Computed values

We ran DFT-r2SCAN on Ta3Pt4 (space group I4/mmm) and found that its reflectance trough wavelength is 620 nm and its reflectance at the dip minimum is 46 %.
When Tl2YScTe4 (space group P2/m) is calculated with DFT-HSE06, the calculated smallest direct gap is 0.76 eV, the calculated band gap with SOC is 0.51 eV and the calculated minimum direct band gap with spin-orbit coupling is 0.61 eV.
When NaSrSb (space group P-62m) is calculated with r²SCAN+rVV10 shifted to the HSE06 gap, the static refractive index n(0) is 2.84, the electronic dielectric constant is 8.09, the real refractive index (589 nm) is 3.62, the birefringence Δn at long wavelengths is 0.008, the optical birefringence at 589 nm is 0.003 and the direct optical absorption onset E_onset at 1 μm⁻¹ is 1.90 eV.
We ran DFT-r2SCAN on Sn2Pd9Te (space group P4/mmm) and found that its E_form is -0.38 eV/atom.
We ran r²SCAN+U on V2Cu3O6 (space group C2/m) and found that its volume per atom is 10.6 Å³ per atom.
We ran r²SCAN+rVV10 on Ag3AsSe4 (space group I-42m) and found that its volume-specific absorption cross-section σ_abs/V of a small sphere in H₂O (400–700 nm) is 7.6 μm²/μm³ and its volume-specific absorption cross-section σ_abs/V of a small sphere in H₂O (700–1350 nm) is 6.9 μm²/μm³.
We ran r²SCAN+U+rVV10 on Mn2NaCs3I9 (space group P-3m1) and found that its worst-axis ρ0λ is 273 ×10⁻¹⁶ Ω m² and its degree of transport spin polarisation is 92 %.
When CsSb2Se4 (space group P-1) is calculated with r²SCAN+rVV10, the single-crystal elastic constant C11 is 30.3 GPa, the single-crystal elastic constant C12 is 12.8 GPa, the single-crystal elastic constant C13 is 15.0 GPa, the single-crystal elastic constant C22 is 51.8 GPa, the single-crystal elastic constant C23 is 17.8 GPa and the single-crystal elastic constant C33 is 37.1 GPa.
When Pb2NiPdO6 (space group R3) is calculated with DFT-HSE06, the calculated band gap is 1.19 eV.
When SrLu2O4 (space group Pnma) is calculated with DFT-r2SCAN, the single-crystal elastic constant C44 is 79.9 GPa, the single-crystal elastic constant C55 is 70.6 GPa and the single-crystal elastic constant C66 is 68.5 GPa.
When Hg5Se4S (space group R3m) is calculated with r²SCAN + SOC (remark: The undoped crystal's own electrons and holes change the coefficient by 10 μV/K or more up to 10¹⁹ per cm³ at 300 K, up to 10²⁰ at 600 K and up to 10²⁰ at 900 K, and the second set's often at heavier doping and lower temperature too. Those values, of which some even have their sign reversed, hang on the overlap, and on giving electrons and holes the same relaxation time. r2SCAN can close a real gap), the undoped a-axis Seebeck coefficient at 300 K is -50 uV/K, the undoped a-axis Seebeck coefficient at 600 K is -52 uV/K, the undoped a-axis Seebeck coefficient at 900 K is -47 uV/K, the thermopower S (undoped, c direction, 300 K) is -124 uV/K, the thermopower S (undoped, c direction, 600 K) is -110 uV/K and the thermopower S (undoped, c direction, 900 K) is -93 uV/K.
We ran r²SCAN+rVV10 shifted to the HSE06 gap on RbCdGeAs2 (space group P-1) and found that its static refractive index n(0) is 3.03, its electronic dielectric constant is 9.21, its real refractive index (589 nm) is 3.87, its birefringence Δn at long wavelengths is 0.343, its optical birefringence at 589 nm is 0.838 and its direct optical absorption onset E_onset at 1 μm⁻¹ is 1.70 eV.